DFT results

Compound & Space group & Functional & V/N [A^3/atom] \\
\hline
NiP$_3$W$_2$ & C2/m, #12 & r2SCAN meta-GGA & 14.0 \\
WAl2 & I4/mmm & SCAN & 15.0 \\
BeZnS2 & Pmc21 & PET-OMAD-S (machine-learned potential) & 16.6 \\
AuPd$_4$Sn$_3$Sr$_2$ & P$\bar{4}$m2, #115 & r2SCAN meta-GGA & 22.8 \\